Simulation summary

Calculations on thortveitite-type dimanganese diphosphate with r2SCAN+U yield an E$_{hull}$ of 0.0 meV atom⁻¹ and a theoretical density of 3.71 g/cm3. In the lab, it shows a density of 3.707 g/cm³.

With r2SCAN with spin–orbit coupling, we obtain for CB electrons in Sr$_6$GeO$_8$ [#225] a Seebeck coefficient S at T = 900 K and doping concentration 1e+18 cm⁻³ of -521 uV/K, a Seebeck coefficient S at T = 900 K and doping concentration 1e+19 cm⁻³ of -325 uV/K and a Seebeck coefficient S at T = 900 K and doping concentration 1e+20 cm⁻³ of -146 uV/K.